Computed values

Within r²SCAN+rVV10, Ba2GaTe4 (barium gallium telluride) (P2_1/c) is found to have a unit cell volume of 2076 Å³ and a number of atoms in the cell of 56.